Task: estimate the r²SCAN result for the Mg-Ni-Al compound MgNiAl2 (space group Cmcm) (remark: metallic, and in good metals electrons carry most of the heat).
Answer: bulk modulus divided by modulus of rigidity 1.87, P-wave velocity V_P 6.64 km s⁻¹, shear wave velocity 3.71 km s⁻¹, average elastic wave velocity v_m 4.13 km s⁻¹, θ_Debye 492 K and κ_ph,min 1.3 W m⁻¹ K⁻¹

Q: What does r2SCAN with HSE06's shift give for amorphous Ge33Sb25Te27S15 (remark: a learned potential made the glass)?
A: The RI at 1550 nm is 4.786.

Task: estimate the r2SCAN+rVV10 result for C6H5Cl3Se (space group P-1).
Answer: E above hull 180 meV per atom, cohesive energy E_c 4.42 eV/atom and ρ 2.16 g cm⁻³

Task: estimate the optB88-vdW result for the Ni-In compound Ni2In (space group Fd-3m).
Answer: calculated E_g 0.00 eV

Q: What does r2SCAN + SOC give for silver indium selenide (AgInSe2) (space group R-3m) (remark: The undoped crystal's own electrons and holes change the coefficient by 10 μV/K or more up to 10²¹ per cm³ at 300 K, up to 10²¹ at 600 K and up to 10²¹ at 900 K, and the second set's often at heavier doping and lower temperature too. Those values hang on the overlap, and on giving electrons and holes the same relaxation time. r2SCAN can close a real gap. HSE06 gives these bands a gap of 0.15 eV)?
A: The intrinsic Seebeck coefficient at 300 K with DOS scattering is -66 μV K⁻¹, the intrinsic Seebeck coefficient at 600 K with DOS scattering is -88 μV K⁻¹ and the intrinsic Seebeck coefficient at 900 K with DOS scattering is -94 μV K⁻¹.

Task: estimate the r²SCAN result for zinc titanium nitride (ZnTi4N3) (space group P63/mmc).
Answer: Ti–N nearest-neighbor distance 2.06 Å and Zn–Ti nearest-neighbor distance 2.80 Å

Task: estimate the r²SCAN result for calcium actinium aluminum oxide (CaAcAl3O7) (space group Cmm2).
Answer: E above hull 1 meV per atom, cohesive energy E_c 6.46 eV/atom, ρ 4.73 g cm⁻³ and heat of formation with spin-orbit effects included -3.437 eV/atom

Q: What does Boltzmann equation in r2SCAN give for calcium zirconium nitride (CaZrN2) (space group R-3m)?
A: The proportion of κ_L due to wave-like phonon tunnelling at 300 K (Boltzmann equation, r2SCAN) is 2.05 %, the max-to-min anisotropy ratio of the phonon thermal conductivity at 300 K from r²SCAN BTE calculations is 1.70, the smallest eigenvalue of the κ_L tensor at 300 K (r2SCAN-BTE) is 8.62 W m⁻¹ K⁻¹, the r2SCAN BTE mode-averaged phonon linewidth normalized by frequency at 300 K is 2.24 % and the average κ_L at 300 K (BTE, r2SCAN) is 12.66 W m⁻¹ K⁻¹.

Q: What does r2SCAN+rVV10 give for hexagonal Zn(0001) on an orthorhombic Sn2S3(001) substrate (remark: this method failed a lab check: work of separation)?
A: The work of separation (WoS) is 0.40 J m⁻².

Q: What does r2SCAN+U give for SrCaNiWO6 (space group Pc)?
A: The average volume per atom is 11.9 Å³ per atom.

Task: estimate the GGA-PBEsol result for a neutral O monovacancy (site 1 of 4) in Mn3TeO8 (space group P2) (24-site supercell).
Answer: electronic DOS in a window of about ±0.4 eV centered on the Fermi energy 0.293 states/eV per atom, spin polarization near the Fermi level 21.78 %, M_tot per cell 20 μ_B and largest on-site spin moment 3.099 μ_B

Q: What does r²SCAN give for the La-Zr-Ir compound LaZr2Ir2 (space group I4/mmm) (remark: metallic, and in good metals electrons carry most of the heat)?
A: The Wiedemann–Franz estimate of κ_e at T = 300 K is 20 W m⁻¹ K⁻¹, the bulk modulus divided by modulus of rigidity is 4.10, the P-wave velocity V_P is 4.12 km s⁻¹, the shear wave velocity is 1.77 km s⁻¹, the average elastic wave velocity v_m is 2.00 km s⁻¹, the θ_Debye is 210 K and the κ_ph,min is 0.53 W m⁻¹ K⁻¹.

Task: estimate the r2SCAN+rVV10 result for CsK2SbS4 (space group I-42m).
Answer: calculated E_g 2.77 eV

Task: estimate the r2SCAN+U result for lead chromium fluoride (Pb2CrF6) (space group P-1).
Answer: conduction-band effective mass 1.40 m₀

Q: What does a dielectric-dependent hybrid + SOC give for KTaO3/YInO3 on YInO3(001)?
A: The hole barrier from KTaO3 into YInO3 is -0.137 eV, the calculated bandgap of KTaO3 is 3.73 eV and the calculated bandgap of YInO3 is 4.80 eV.

As measured, LaFeO3 (orthorhombic perovskite, Pnma) at ambient pressure has a saturation moment per atom of 0.0088 μB (single crystal, in a saturating field, weak ferromagnetic moment of canted antiferromagnet, bulk).
Task: estimate the PBEsol+SOC result for rhombohedral lanthanum ferrite (space group R-3c) (at 5 gigapascals).
Answer: magnetization M 0.65 μ_B/atom

Task: estimate the r2SCAN+rVV10 result for the (100) face of Ti-Ni-Ga compound Ti2Ni2Ga (space group P4/mbm) (10.0 Å thick film).
Answer: vacuum work function 3.85 eV

Task: estimate the r2SCAN+rVV10 result for La4Sb2AsS (space group P2/m).
Answer: second-order elastic constant C44 55.4 GPa, second-order elastic constant C55 55.6 GPa, second-order elastic constant C66 38.8 GPa, second-order elastic constant C15 -20.7 GPa, second-order elastic constant C25 19.5 GPa and second-order elastic constant C35 -0.5 GPa

Q: What does r2SCAN+rVV10 give for cubic VN(100) on a tetragonal NdOBr(001) substrate?
A: The shortest nearest-neighbour distance across the interface is 3.04 Å and the potential step due to the interface dipole is 0.36 eV.

Task: estimate the PET-MAD-S 1.6+D3(BJ) (machine-learned potential) result for NaAuI3 (space group C2/m) (remark: without LO-TO splitting).
Answer: highest phonon wavenumber at q = 0 (without LO–TO splitting) 202 cm⁻¹

Task: estimate the r²SCAN result for S substituting for O in LiNbO3-type ZnGeO3 (space group R3c) (1 in 24).
Answer: calculated largest eigenvalue gap in the neighborhood of the Fermi level 1.760 eV and calculated gap between the highest occupied and lowest unoccupied levels 1.760 eV

Q: What does r2SCAN with HSE06 band edges give for interstitial S in AgCuAl2S4 (space group I-42m) (in the growth that favours it most)?
A: The formation energy at the VBM for charge state +1 is 1.25 eV, the formation energy at the VBM for charge state 0 is 1.82 eV, the formation energy at the VBM for charge state -1 is 3.71 eV and the formation energy at the VBM for charge state -2 is 5.74 eV.

Q: What does r2SCAN with HSE06 band edges give for PdBi2 on 4H-SiC(000-1) (remark: this method failed its lab check)?
A: The E_c − E_F at the interface is 1.11 eV and the E_F − E_v at the interface is 2.03 eV.

Task: estimate the r2SCAN+rVV10 result for CsK2Br3 (space group P-3m1).
Answer: m_e* (∥ ab) 0.39 m₀ and effective electron mass in the c direction 0.40 m₀